Within r2SCAN, Cl6 Ge1 In1 Rb1 (P2_1/c) is found to have a D_calc of 3.03 g/cm3, a ΔE vs. competing phases of 19 meV/atom and a cohesive energy of 3.09 eV per atom.

AuSb4P5 (P1) was studied in r2SCAN+rVV10, where its D_calc equals 5.63 g/cm3, its ΔE vs. competing phases equals 47 meV/atom, its cohesive energy equals 3.26 eV per atom and its electronic density of states at the Fermi level N(E_F) equals 0.07 per eV per atom.

Within r2SCAN, La1 Sc2 Y9 (P4/mmm) is found to have a D_calc of 4.39 g/cm3.

glassy In0.68Ga0.21Zn0.11O1.445 was studied in r2SCAN+rVV10 (remark: a learned potential made the glass), where its material density equals 6.517 g/cm3, its E equals 107.877 GPa, its mean cation coordination number equals 5.310, its mean bond distance equals 2.100 angstrom and its per-atom formation energy equals -1.805 eV per atom.

Within r2SCAN, GaMo4Te4Se4 (F-43m) is found to have a D_calc of 6.86 g/cm3.

Within r2SCAN, Ge1 In1 (P-4m2) is found to have a D_calc of 6.28 g/cm3, a cohesive energy of 3.12 eV per atom and an electronic density of states at the Fermi level N(E_F) of 0.26 per eV per atom.

Within r2SCAN+rVV10, La3 Pb1 (Pm-3m) is found to have a D_calc of 8.07 g/cm3, a cohesive energy of 4.45 eV per atom and an electronic density of states at the Fermi level N(E_F) of 1.216 per eV per atom.

Within r2SCAN, cadmium polonide (F-43m) is found to have a D_calc of 6.90 g/cm3, a ΔE vs. competing phases of -205 meV/atom and an electronic density of states at the Fermi level N(E_F) of 0.00 per eV per atom. Experimentally, it has a density of 7.2 g/cm³ (sphalerite).